r²SCAN run on Cu2YSb2 [#63] finished: ε_2^inter(0.5 eV) = 57, ε_2^inter(0.75 eV) = 41, ε_2^inter(1 eV) = 28, ε_2^inter(1.25 eV) = 21, ε_2^inter(1.5 eV) = 14, ε_2^inter(2 eV) = 19